DFT results

* AgHfPdRh (Pmmm): DFT-PBEsol bulk modulus 195 GPa
* Ag6Au2SeTe3 (R3): DFT-PBEsol bulk modulus 61 GPa
* CaSbSr (I4/mmm): DFT-r2SCAN Fröhlich coupling constant αh 1.1, Frohlich parameter (electron) 0.48
* cubic LaNi2(100)/trigonal SrZn2As2(0001): r2SCAN+rVV10 with HSE06 band edges (remark: this method failed a lab check: a barrier's change between two metals on one substrate) n-type barrier height 0.70 eV, p-type barrier height 0.39 eV
* Ni5Ge (Cmmm): PBEsol+DMFT largest lasting magnetic moment of any d shell in the paramagnetic regime 0.173 μ_B, max. instantaneous d moment 1.021 μ_B, quasiparticle mass enhancement 1.753
* Rh2Sb2Sr (I4/mmm), 121Sb Mössbauer spectrum: DFT-r2SCAN isomer shift at Sb nuclei (InSb standard) 1.19 mm/s, eQV_zz(Sb) -7.06 mm/s, electric field gradient (EFG) Vzz at antimony nuclei 16.1 ×10²¹ V/m², η of the EFG at Sb 0.00
* FeTi63 (Fmm2): DFT-PBEsol average volume per atom 16.6 Å³ per atom
* LuCu2O4 (C2/c): DFT-r2SCAN wavenumber shift per unit pressure of the highest-lying mode 4.0 cm-1/GPa, Grüneisen parameter of the highest-frequency mode 1.10, γ_min for phonon modes with ω ≥ 50 cm-1 0.18, modulus of volume elasticity 179 GPa
* PdPtS2 (Pmna): r2SCAN shifted to the HSE06 gap refractive index along the a axis at 589 nm 4.98, RI at 589 nm (along b) 3.57, refractive index at 589 nm for light polarized along c 3.49
* C3Cl2Li6 (Pbca): DFT-HSE06 net magnetic moment μ 0.00 Bohr magnetons per atom
* MgPd3Zr2 (P-3m1): DFT-r2SCAN Zr 4d PDOS per atom integrated over occupied states 3.0, band center ε_4d − EF of occupied Zr states -2.56 eV, Pd 4d PDOS per atom integrated over occupied states 9.3, band center ε_4d − EF of occupied Pd states -3.74 eV
* Li3CmBi2 (P-3m1): DFT-r2SCAN real permittivity ε′ at 633 nm 13, ε″(633 nm) 14